Task: estimate the HSE06 result for Hf3Te2Se in R32.
Answer: bulk modulus 117 GPa

Task: estimate the HISS result for MgMo3 in No. 223 (at the lattice parameters of Mo3Zn).
Answer: bulk modulus 265 GPa

Q: What does r2SCAN+rVV10 give for BiZnSr2P in No. 36?
A: The bulk modulus is 42 GPa.

Task: estimate the r2SCAN result for Sn6Ru4Y in No. 121.
Answer: bulk modulus 131 GPa

Task: estimate the r2SCAN result for MgNa4Si2Se6 in No. 5.
Answer: bulk modulus 31 GPa

Task: estimate the r2SCAN result for Ga9Co2Ca in No. 191.
Answer: bulk modulus 89 GPa

Task: estimate the r2SCAN+rVV10 result for NbScC2 in No. 166.
Answer: bulk modulus 238 GPa

Task: estimate the r2SCAN+rVV10 result for In2HfS3 in P21/m.
Answer: bulk modulus 27 GPa

Task: estimate the r2SCAN result for AlAuV in No. 129.
Answer: bulk modulus 120 GPa

Task: estimate the r2SCAN result for AuCsCl3 in No. 221.
Answer: bulk modulus 43 GPa

Task: estimate the PET-MAD-S 1.6 (machine-learned potential) result for BaHN in No. 62.
Answer: bulk modulus 29 GPa

Task: estimate the r2SCAN result for Nb5GaSb2 in I4/mcm.
Answer: bulk modulus 174 GPa

Task: estimate the r2SCAN result for Sr2TiO9As2 in No. 9.
Answer: bulk modulus 95 GPa

Q: What does PET-OMat-S (machine-learned potential) give for HgCaBaP2 in No. 36?
A: The bulk modulus is 45 GPa.

Q: What does r2SCAN give for Cr3TiGe2C2 in No. 156?
A: The bulk modulus is 104 GPa.

Task: estimate the r2SCAN result for CoBa3O5 in No. 62.
Answer: bulk modulus 70 GPa